r2SCAN predicts that TiN (P63/mmc) has a softest optical mode frequency at q = 0 (negative if unstable) of 274.1 cm^-1, an orientation-averaged linear thermal expansion coefficient α_L(300 K) of 4.963 ppm/°C, a CTE perpendicular to c at 300 K of 5.000 ppm/°C, a linear thermal expansion coefficient parallel to the c axis at 300 K of 4.890 ppm/°C, a mean Gruneisen parameter ⟨γ⟩ (300 K) of 1.280 and a Cp (300 K) of 37.36 J/(mol K). As measured, TiN (B1-NaCl, Fm-3m) has a linear thermal expansion coefficient of 9.4 10⁻⁶/K. As measured, TiN (Fm-3m) has a linear thermal expansion coefficient of 9.35 10⁻⁶/K (298 to 1373 K) and a heat capacity of 8.86 cal/(mol K) (298.15 K, low-temperature calorimetry). As measured, TiN (δ, Fm-3m) has a linear thermal expansion coefficient of 9.35 10⁻⁶/K (293 to 1273 K). PBEsol predicts that MgBePb₂As₄ (I4̄) has a softest optical mode frequency at q = 0 (negative if unstable) of 46.46 cm^-1, an orientation-averaged linear thermal expansion coefficient α_L(300 K) of 4.406 ppm/°C, a mean Gruneisen parameter ⟨γ⟩ (300 K) of 0.470, a Cp (300 K) of 183.12 J/(mol K) and a S_298.15 of 290.56 J/(mol K). PBEsol gives SnPbSi₆ (P4̄2m) a softest optical mode frequency at q = 0 (negative if unstable) of 53.40 cm^-1, an orientation-averaged linear thermal expansion coefficient α_L(300 K) of 2.948 ppm/°C, a mean Gruneisen parameter ⟨γ⟩ (300 K) of 0.421, a Cp (300 K) of 172.16 J/(mol K) and a S_298.15 of 218.48 J/(mol K). r2SCAN predicts that In₄PAs₂Sb (P4̄m2) has a softest optical mode frequency at q = 0 (negative if unstable) of 41.35 cm^-1, an orientation-averaged linear thermal expansion coefficient α_L(300 K) of 5.485 ppm/°C, a mean Gruneisen parameter ⟨γ⟩ (300 K) of 0.692, a Cp (300 K) of 189.60 J/(mol K) and a S_298.15 of 304.88 J/(mol K). PBEsol predicts that MgY2Al (Fm-3m) has a softest optical mode frequency at q = 0 (negative if unstable) of 157.7 cm^-1, an orientation-averaged linear thermal expansion coefficient α_L(300 K) of 11.89 ppm/°C, a mean Gruneisen parameter ⟨γ⟩ (300 K) of 1.261, a Cp (300 K) of 96.88 J/(mol K) and a S_298.15 of 135.64 J/(mol K). PET-OMAD-S (machine-learned potential) predicts that InGa₂AlSb₄ (I4̄) has a softest optical mode frequency at q = 0 (negative if unstable) of 48.40 cm^-1, an orientation-averaged linear thermal expansion coefficient α_L(300 K) of 6.631 ppm/°C, a mean Gruneisen parameter ⟨γ⟩ (300 K) of 0.718, a Cp (300 K) of 190.24 J/(mol K) and a S_298.15 of 312.16 J/(mol K). PET-OMAD-S (machine-learned potential) predicts that CdInAsS (R3m) has a softest optical mode frequency at q = 0 (negative if unstable) of 38.61 cm^-1, an orientation-averaged linear thermal expansion coefficient α_L(300 K) of 4.977 ppm/°C, a mean Gruneisen parameter ⟨γ⟩ (300 K) of 0.563, a Cp (300 K) of 94.40 J/(mol K) and a S_298.15 of 151.76 J/(mol K). r2SCAN gives AlB₂N₂P (I4̄m2) a softest optical mode frequency at q = 0 (negative if unstable) of 284.2 cm^-1, an orientation-averaged linear thermal expansion coefficient α_L(300 K) of 4.633 ppm/°C, a CTE perpendicular to c at 300 K of 6.140 ppm/°C, a linear thermal expansion coefficient parallel to the c axis at 300 K of 1.619 ppm/°C, a mean Gruneisen parameter ⟨γ⟩ (300 K) of 1.220 and a Cp (300 K) of 85.26 J/(mol K).